Calculated properties

Zn6AgHf2 (P6/mmm) / r2SCAN meta-GGA / convex hull distance ΔE_hull: 43 meV atom⁻¹ / atomisation energy per atom: 2.89 eV atom⁻¹ / electronic DOS g(EF): 0.47 per eV per atom / γ_bare: 9.90 mJ/(mol K²) / density ρ: 9.77 g/cm^3 / ΔHf (incl. SOC): -0.172 eV atom⁻¹
Au7Ag4Pd (P-1) / r2SCAN meta-GGA / convex hull distance ΔE_hull: 0.0 meV atom⁻¹ / atomisation energy per atom: 3.38 eV atom⁻¹ / electronic DOS g(EF): 0.25 per eV per atom / γ_bare: 7.2 mJ/(mol K²) / density ρ: 15.45 g/cm^3 / ΔHf (incl. SOC): -0.087 eV atom⁻¹
LaRhAuSn2 (P4/nmm) / r2SCAN meta-GGA / convex hull distance ΔE_hull: 0.0 meV atom⁻¹ / atomisation energy per atom: 4.64 eV atom⁻¹ / electronic DOS g(EF): 0.48 per eV per atom / γ_bare: 5.65 mJ/(mol K²) / density ρ: 9.75 g/cm^3 / ΔHf (incl. SOC): -0.780 eV atom⁻¹
In2Y13 (P-1) / r2SCAN meta-GGA / convex hull distance ΔE_hull: 54 meV atom⁻¹ / atomisation energy per atom: 4.04 eV atom⁻¹ / electronic DOS g(EF): 0.81 per eV per atom / γ_bare: 28.5 mJ/(mol K²) / density ρ: 4.85 g/cm^3
Sc3Y4 (C2/m) / r2SCAN meta-GGA / convex hull distance ΔE_hull: 96 meV atom⁻¹ / atomisation energy per atom: 3.98 eV atom⁻¹ / electronic DOS g(EF): 1.21 per eV per atom / γ_bare: 20.02 mJ/(mol K²) / density ρ: 3.90 g/cm^3
PdMgEu (Pnma) / r2SCAN meta-GGA / convex hull distance ΔE_hull: 0.0 meV atom⁻¹ / atomisation energy per atom: 3.26 eV atom⁻¹ / electronic DOS g(EF): 0.59 per eV per atom / γ_bare: 4.17 mJ/(mol K²) / density ρ: 6.68 g/cm^3
ZnAu2Ag2 (C2/c) / r2SCAN meta-GGA / convex hull distance ΔE_hull: 34 meV atom⁻¹ / atomisation energy per atom: 2.91 eV atom⁻¹ / electronic DOS g(EF): 0.27 per eV per atom / γ_bare: 3.15 mJ/(mol K²) / density ρ: 13.4 g/cm^3 / ΔHf (incl. SOC): -0.103 eV atom⁻¹
AlMnCu2Te4 (I-42m) / r²SCAN+rVV10 / convex hull distance ΔE_hull: 30 meV atom⁻¹ / atomisation energy per atom: 3.52 eV atom⁻¹ / electronic DOS g(EF): 0.36 per eV per atom / γ_bare: 6.80 mJ/(mol K²) / density ρ: 5.49 g/cm^3 / ΔHf (incl. SOC): -0.327 eV atom⁻¹